Calculated properties

With r²SCAN, we obtain for a single cobalt impurity atom in Nb5N6 (P63/mcm) (remark: it replaces Nb) a heat of solution ΔH_sol at the solubility limit of -0.03 eV, a ΔV of -2.0 Å³ per solute atom and a solute magnetic moment of 1.9 μ_B.
With HSE06+SOC, we obtain for conduction electrons in MoZnN2 (P63/mmc) a thermopower at 300 K for a doping level of 1e+18 cm⁻³ of -563 μV/K, a thermopower at 300 K for a doping level of 1e+19 cm⁻³ of -366 μV/K, a thermopower at 300 K for a doping level of 1e+20 cm⁻³ of -178 μV/K and a thermopower at 300 K for a doping level of 1e+21 cm⁻³ of -53 μV/K.
Calculations on ScAuLa2Te5 (Cmc21) with HSE yield a calculated smallest valence-to-conduction band separation at the same k-point of 0.45 eV, a calculated Eg (with SOC) of 0.38 eV and a calculated smallest direct gap including spin–orbit coupling (SOC) of 0.38 eV.
With r2SCAN+rVV10, we obtain for Cmcm BaPdS2(110) on P63/mmc WS2(0001) a work of separation of 0.38 J/m2, a minimum atom–atom distance between film and substrate of 3.32 angstrom and an interface dipole of -0.82 eV.
Calculations on Hg2MgSe3 (Imm2) with r2SCAN+SOC yield an energy separation between the VBM and the split-off band of 0.27 eV, a valence-band spin splitting Δv of 1 meV, a k-linear spin-splitting coefficient of the valence band of 0.10 eV Å, a spin splitting of the conduction band of 0.00 meV and a spin-splitting coefficient αCB of 0.16 eV Å.
Calculations on PuYNaBr6 (P-31c) with r2SCAN+rVV10 yield a hole effective mass in the ab plane of 48 m_0.
Calculations on F_O in Cd2Na3AsO6 (C2/m) (8j position, fractional coordinates 0.21, 0.36, 0.71, at the defect's most favourable allowed chemical potentials) with r2SCAN with HSE06 band edges (remark: further charges may be stable) yield a defect formation energy of the +1 charge state for EF at the valence band edge of -1.85 eV and a defect formation energy of the -1 charge state for EF at the valence band edge of 3.72 eV.
Calculations on Al2Sc (Cmmm) with r²SCAN yield an interband part of Im ε(ω) at a photon energy of 3 eV of 15 and an interband part of Im ε(ω) at a photon energy of 5 eV of 11.
With HSE, we obtain for CuSr2LiP2 (P-6m2) a calculated E_gap of 1.34 eV.
With HSE, we obtain for the V_Hf-Si_Hf associate in ordered Hf0.5Zr0.5O2 (Pc) (ordered alloy) a metastable (3-/2-) defect level above the top of the valence band of 2.13 eV and a metastable (3-/2-) defect level below the bottom of the conduction band of 3.45 eV.
Calculations on ZrBa2LiBP2O11 (P63/m) with a learned potential, on a structure that the potential relaxed and DFT didn't yield a volume of the MLFF-optimized structure without DFT optimization of 14.37 A^3/atom, a MLIP formation energy (MLIP-relaxed structure, no DFT relaxation) of -3.095 eV atom⁻¹ and an energy relative to competing phases from a machine-learning potential, on a geometry optimized with the potential but not with DFT of 92 meV per atom.
Calculations on a sheet of BiAsSe3 (R3m) (3 layers) with r2SCAN+rVV10 yield a cleaving energy of 0.33 J/m2.
With r2SCAN+rVV10, we obtain for a ScPtSb(110) [F-43m]/LuNbO4(110) [C2/c] stack a work of separation of 1.22 J/m2, a minimum atom–atom distance between film and substrate of 2.05 angstrom and an interface dipole of 1.81 eV.
Calculations on C13H14N2O3S (P-1) with r2SCAN+rVV10 yield a bulk-to-shear modulus ratio of 2.42, a longitudinal sound velocity of 3.79 km/s, a transverse sound velocity of 1.96 km/s, a Debye-averaged speed of sound of 2.19 km/s, a T_Debye of 312 K and a κph,min of 0.98 W/m-K.
With HSE, we obtain for Ni2CuS4 (Fd-3m) a calculated spin-resolved band gap (one channel) of 1.49 eV.
Calculations on V_Pt^0 in Al2ZnPtCa (I4mm) (25-atom supercell) with GGA-PBEsol yield a N(E) within ~0.4 eV of EF of 0.487 states/eV per atom.